Calculations on ZnIn2SnP4 (space group I-42m) with AMSET without the carriers' screening of phonons (r2SCAN's bands fitted to HSE06's, with spin-orbit coupling) yield a p-type carrier mobility at room temperature computed with AMSET of 202 cm² V⁻¹ s⁻¹, a maximum p-type power factor at room temperature from AMSET of 22.2 μW/(cm K²), a p-type Seebeck coefficient S (10¹⁹ cm⁻³, 300 K, AMSET) of 288 μV K⁻¹, a figure of merit zT at room temperature and optimal hole doping, using an assumed value of κl of 0.38, a second-best-axis μp at room temperature computed with AMSET of 209 cm² V⁻¹ s⁻¹ and an intrinsic hole–polar-phonon scattering rate at room temperature of 15.3 per ps.